Task: estimate the rVV10 result for oxalonitrile [Pbca].
Answer: calculated bandgap energy 4.4 eV

Task: estimate the r²SCAN+rVV10 with HSE06 band edges result for S vacancy in HfS2 [R-3m] (site 6c at 0 0 0.21) (remark: further charges may be stable).
Answer: number of unpaired electrons per defect of charge +2 0.00 and number of unpaired electrons per defect of charge +1 1

Q: What does r2SCAN meta-GGA give for the platinous sulfide (001) surface [P42/m] (top layer a half-occupied layer of Pt, then 2 S)?
A: The energy of occupied surface states above the valence band maximum is 0.21 eV, the energy of the lowest unoccupied surface state below the CBM is 0.11 eV and the scalar surface stress ½ Tr f (positive if tensile) is 0.3 N/m.

Task: estimate the HSE06 hybrid DFT result for BeO2Zn [I-42d].
Answer: volume 9 Å3/atom

Task: estimate the r²SCAN+rVV10 result for a GdAlO3(001)/GdTaO4(001) junction.
Answer: interfacial work of separation 2.05 J/m2, smallest cross-interface atomic separation 1.88 Å and interfacial dipole -0.831 eV

Task: estimate the r²SCAN with HSE06 band edges result for a niobium substitutional on hafnium in ordered Hf0.75Ti0.25O2 [P-1] (crystallographic site 2i, (x, y, z) = (0.22, 0.79, 0.77)).
Answer: number of unpaired electrons per defect of charge +1 0.00 and number of unpaired electrons per defect of charge 0 1

Q: What does r2SCAN meta-GGA give for Al2As3Ga [Cc]?
A: The bulk-to-shear modulus ratio is 1.64, the longitudinal sound velocity v_L is 5.67 km/s, the transverse sound velocity is 3.29 km/s, the average sound velocity is 3.65 km/s, the Debye temperature θ_D is 383 K and the theoretical minimum κ_L is 0.85 W/(m·K).

Task: estimate the r2SCAN meta-GGA result for B22C4Si3 [P1].
Answer: incompressibility 217 GPa

Q: What does r2SCAN meta-GGA give for Rb3Ag2O4 [Cmcm]?
A: The EFG V_zz (O) is -10.4 ×10²¹ V/m², the EFG asymmetry parameter η at the O site is 0.79, the modulus of the oxygen nuclear quadrupole coupling e²Qq/h is 6.44 MHz and the maximum oxygen nuclear quadrupole resonance (NQR) frequency is 1.76 MHz.

Task: estimate the r²SCAN+D3(BJ)-ATM result for Sr2HfSnO6 [C2/m] (on the lattice of Sr2TiSnO6).
Answer: lowest optical phonon frequency at Γ (imaginary shown as negative) 82.84 cm⁻¹, average ε_∞ 3.902 and isotropically averaged refractive index n(λ → ∞) 1.975

Q: What does HSE06 with spin–orbit coupling give for CdS/ZnS0.25Te0.75 on InP(001)?
A: The CBO (ZnS0.25Te0.75 relative to CdS) is 0.992 eV, the VBO (CdS relative to ZnS0.25Te0.75) is -1.26 eV, the calculated bandgap of CdS is 2.09 eV and the calculated bandgap of ZnS0.25Te0.75 is 1.82 eV.

Task: estimate the HSE06 hybrid DFT result for GaLaPd4 [Cmmm].
Answer: calculated bandgap energy 0.0 eV

Task: estimate the AM05 result for ClH4IO2V [Cm] (remark: not the ground state; doubtful: the cell and its end members may not have kept one structure).
Answer: alloy formation enthalpy from the C2/m parent compounds VH4O2Cl2 and VH4O2I2 23.21 meV atom⁻¹

Q: What does r²SCAN+rVV10 give for C22H22CoN8O6S2 [P-1]?
A: The electron DOS mass m_de is 10 m0, the conduction-band effective DOS at 300 K is 8.5e+20 cm⁻³, the spacing of the two lowest conduction bands in the spin channel of the CBM is 0.10 eV, the energy distance to the bottom of the conduction band of opposite spin is 0.11 eV, the hole density-of-states effective mass is 14 m0 and the N_v at 300 K is 1.3e+21 cm⁻³.

Q: What does r2SCAN meta-GGA give for Hf2NiPt5 [Pbam]?
A: The (ρλ)_max (worst transport axis) is 74.8 ×10⁻¹⁶ Ω m².

Q: What does r2SCAN meta-GGA give for SrPd2Ga3 [Cmcm]?
A: The incompressibility is 85 GPa.

Q: What does r²SCAN+rVV10 give for a Ni3Si(100)/Cu2WS4(001) junction?
A: The smallest cross-interface atomic separation is 2.09 Å and the interfacial dipole is 0.12 eV.

Q: What does r²SCAN+rVV10 give for AsBePSi [I212121] (NM calculation)?
A: The ΔE_f is -0.4 eV per atom.

Task: estimate the HSE06 hybrid DFT result for BaRh3Zn2 [P6/mmm] (biaxial ε_∥ = -3.6%, (0001) plane) (remark: doubtful: the average over energy may be far from the value at the Fermi level itself, and can even change the other way).
Answer: DOS near E_F (about ±0.2 eV) 0.411 states/eV per atom

Task: estimate the r2SCAN meta-GGA result for GeMgO4Zn [P4122].
Answer: powder d_eff 0.00 pm/V and maximum SHG coefficient d for parallel pump and harmonic polarizations 0.00 pm/V

Q: What does r2SCAN meta-GGA give for MnNi6Pt12 [R-3]?
A: The Ni–Pt nearest-neighbor distance is 2.62 Å and the Mn–Pt nearest-neighbor distance is 2.73 Å.

Task: estimate the r²SCAN with HSE06 band edges result for interstitial N in SrTiN2 [P4/nmm].
Answer: ε(+/0) − E_v 0.82 eV and E_c − ε(+/0) 1.14 eV

Task: estimate the r²SCAN shifted to the HSE06 gap result for Sr2Mg(BO3)2 [C2/m].
Answer: direct optical absorption onset E_onset at 1 μm⁻¹ 7.12 eV, calculated optical absorption onset relative to E_g 0.60 eV, direct optical absorption onset E_onset at 10 μm⁻¹ 7.85 eV, linear absorption coefficient (direct transitions, 589 nm) 0.00 per μm and maximum theoretical PV efficiency for a 0.5-micrometer-thick absorber (direct absorption only) 0.0 %

Q: What does DFT-LDA give for 2H-niobium(IV) selenide?
A: The DOS near E_F (about ±0.2 eV) is 0.966 states/eV per atom.

Task: estimate the r2SCAN meta-GGA result for CrGe2Zr [Pbam] (NM calculation).
Answer: ΔE_f -0.4 eV per atom

Task: estimate the BEEF-vdW result for HfSiTi [Ima2].
Answer: DOS near E_F (about ±0.2 eV) 0.487 states/eV per atom

Task: estimate the r2SCAN meta-GGA result for C2Hf4SbSi [P-6m2].
Answer: Hf–C nearest-neighbor distance 2.28 Å, Hf–Si nearest-neighbor distance 2.80 Å and Hf–Sb nearest-neighbor distance 2.98 Å

Q: What does r2SCAN meta-GGA give for GeO5Sc2 [C2/c] (+1% [010] uniaxial strain)?
A: The maximum distance from Sc to its first-shell neighbors is 2.193 Å and the average strain perpendicular to the loading direction is -0.302 %.

Q: What does r2SCAN meta-GGA give for LaAl2CmO6 [Imm2]?
A: The electron DOS mass m_de is 2.1 m0, the conduction-band effective DOS at 300 K is 7.5e+19 cm⁻³, the spacing of the two lowest conduction bands in the spin channel of the CBM is 0.10 eV, the energy distance to the bottom of the conduction band of opposite spin is 0.09 eV, the hole effective mass m_p* is 1.5 m0 and the hole density-of-states effective mass is 0.91 m0.

Q: What does r2SCAN meta-GGA give for a random alloy of Ba0.35Ca0.65WO4 [C2/c]?
A: The ΔE_f is -2.9 eV per atom.

Task: estimate the r2SCAN meta-GGA result for the four-layer hexagonal barium ruthenium trioxide (0001) surface (top layer Ru, then BaO3).
Answer: E_vac − E_F 4.1 eV

Q: What does r²SCAN+rVV10 give for RuSb4 [P21/c]?
A: The mass density is 7.78 g/cm^3, the cohesive energy per atom is 3.61 eV per atom and the DOS at the Fermi level is 0.309 per eV per atom.